According to r2SCAN+D3(BJ)-ATM, tetragonal LiHg2BSe4 in I-4 ((001) biaxial strain, ε = -3%) (remark: doubtful) has an average high-frequency dielectric constant of 8.246 and a n_avg (long-wavelength limit, mean over directions) of 2.872.
At the DFT-r2SCAN level, tetragonal Ni3Al2 in P4/mmm shows a volume-normalised absorption cross-section of a small spherical particle in water over 400–700 nm of 23 μm²/μm³ and a volume-normalised absorption cross-section of a small spherical particle in water over 700–1350 nm of 6.3 μm²/μm³.